Simulation summary

Compound; Space group; Method; Result
rhombohedral perovskite NbKO3; -; AM05; "cell volume (hexagonal axes) 194.1 Å³; number of formula units Z 3"
strontium aluminum titanium oxide SrAl2TiO6; R32, #155; SevenNet-l3i5 (machine-learned potential); cell volume (hexagonal axes, Z = 3) 308.8 Å³
ReSSe; F-43m; DFT (PBEsol); cell volume (Z = 16) 885.2 Å³
MgSn2Cd2S5; Imm2; DFT (PBEsol); "cell volume (20 atoms) 417.9 Å³; volume per atom 20.89 Å³"
manganese bismuth telluride MnBi2Te4; R-3m, #166; PBE+D3(BJ); "cell volume (hexagonal axes) 640.6 Å³; number of formula units Z 3; volume per atom 30.50 Å³"
BiGa2Ni4ZrHf3Sb; C2, #5; HSE06 hybrid DFT; cell volume (Z = 2) 428.9 Å³
YTeF; P63/mmc, #194; HSE06 hybrid DFT; cell volume (Z = 4) 293.8 Å³
rock-salt GaN; Fm-3m; r²SCAN+SOC; "cell volume 74.98 Å³; number of formula units Z 4"
gallium zirconium nitride GaZr6N4; Cmcm, #63; r2SCAN meta-GGA; cell volume (44 atoms) 630.1 Å³
CrB-type YSi; -; r²SCAN+rVV10+SOC; cell volume (Z = 4) 172.6 Å³
Pt14PTe13; R3, #146; r2SCAN meta-GGA; "cell volume (hexagonal axes) 1971 Å³; number of formula units Z 3"
zirconium tungsten sulfide ZrWS5; P1, #1; r²SCAN+rVV10; "cell volume 1419 Å³; number of formula units Z 10"